Computed values

Crystal, Space group, Functional, E_f [eV per atom], experiment
RbGeI3, "P212121, orthorhombic", r2SCAN+rVV10, -0.89, -
LaGeSi, "P-3m1, trigonal", LDA, -0.69, -
Bi2CdHfO6, Pc, HSE06, -1.82, -
K2FeCl5, "C2/c, monoclinic", r2SCAN+rVV10, -1.69, -
TaSiCl8, C2/m, r2SCAN+rVV10, -1.55, -
Li2WO4, "P2/c, monoclinic", r²SCAN, -2.34, Li2WO4 (R-3): formation enthalpy = -1603 kJ/mol
Y2Po2Te, "R-3m, rhombohedral", HSE06+D3, -1.42, -
defect chalcopyrite CdIn2Te4, I-4, HSE06+D3, -0.42, -
Sr2ZnO2Br2, I4/mmm, r2SCAN+rVV10, -2.42, -
YHSe, "P-6m2, hexagonal", HSE06, -1.63, -
Na2CaCdAs2, "Pmc21, orthorhombic", r²SCAN, -0.83, -
SrPd9SbP4, "P63mc, hexagonal", r²SCAN, -0.59, -